{"formula": "AuSn with 4/10 of the Sn sublattice occupied by Sb", "xc": "r²SCAN", "ΔV/V on formation from the elements [%]": 0.14, "formation energy [eV/atom]": -0.1156, "reaction energy for formation from competing phases [eV/atom]": 0.0181}
{"formula": "Pd2In3 with Ag substituted for 2 of the 8 Pd atoms and Ga for 6 of the 12 In atoms", "xc": "r²SCAN", "ΔV/V on formation from the elements [%]": -6.54, "formation energy [eV/atom]": -0.4036, "reaction energy for formation from competing phases [eV/atom]": 0.0331}
{"formula": "Pd2Al3 crystal", "xc": "r²SCAN", "ΔV/V on formation from the elements [%]": 2.44, "formation energy [kJ/mol]": -390.5, "reaction energy for formation from competing phases [kJ/mol]": -20.5}
{"formula": "Cu6Sn5 with Ni on 2 of 12 Cu sites", "xc": "r²SCAN", "ΔV/V on formation from the elements [%]": -7.30, "formation energy [eV/atom]": -0.0975, "reaction energy for formation from competing phases [eV/atom]": -0.0103}
{"formula": "NiAl3 with Bi on 12 of 24 Al sites", "xc": "r²SCAN", "remark": "it fails the test of stability", "ΔV/V on formation from the elements [%]": -3.93, "formation energy [eV/atom]": -0.104, "reaction energy for formation from competing phases [eV/atom]": 0.30}
{"formula": "Cu11Sb3 with Au substituted for 11 of the 22 Cu atoms and Zn for 3 of the 6 Sb atoms", "xc": "r²SCAN", "ΔV/V on formation from the elements [%]": -4.50, "formation energy [eV/atom]": -0.0187, "reaction energy for formation from competing phases [eV/atom]": 0.068}
{"formula": "AgZn with Cu on 2 of 10 Ag sites and Bi on 2 of 10 Zn sites", "xc": "r²SCAN", "remark": "it fails the test of stability", "ΔV/V on formation from the elements [%]": -2.62, "formation energy [eV/atom]": 0.0467, "reaction energy for formation from competing phases [eV/atom]": 0.0940}
{"formula": "Ni2In with Zn on 2 of 16 Ni sites and Sb on 2 of 8 In sites", "xc": "r²SCAN", "ΔV/V on formation from the elements [%]": -16.03, "formation energy [eV/atom]": -0.0895, "reaction energy for formation from competing phases [eV/atom]": 0.1065}
{"formula": "AgAl with Zn substituted for 2 of the 10 Ag atoms and Sb for 2 of the 10 Al atoms", "xc": "r²SCAN", "remark": "it fails the test of stability", "ΔV/V on formation from the elements [%]": -1.53, "formation energy [eV/atom]": 0.0627, "reaction energy for formation from competing phases [eV/atom]": 0.13}
{"formula": "AgAl with Pd substituted for 4 of the 10 Ag atoms and Zn for 5 of the 10 Al atoms", "xc": "r²SCAN", "remark": "it fails the test of stability", "ΔV/V on formation from the elements [%]": -0.765, "formation energy [eV/atom]": -0.168, "reaction energy for formation from competing phases [eV/atom]": 0.24}
{"formula": "AgIn2 with Au on 1 of 8 Ag sites", "xc": "r²SCAN", "ΔV/V on formation from the elements [%]": -3.98, "formation energy [eV/atom]": -0.0646, "reaction energy for formation from competing phases [eV/atom]": 0.012}
{"formula": "FeGa3 crystal", "xc": "r²SCAN", "ΔV/V on formation from the elements [%]": -10.4, "formation energy [kJ/mol]": -39.76, "reaction energy for formation from competing phases [kJ/mol]": -15.2, "elastic modulus [GPa]": 187, "volume modulus of elasticity [GPa]": 118, "elastic shear modulus [GPa]": 76}